Simulation summary

At the r2SCAN level, the W₄Pt₂C₃ (0001) surface (space group No. 194) (slab: large) shows a fluorine adsorption energy calculated with the r²SCAN functional of -0.18 eV.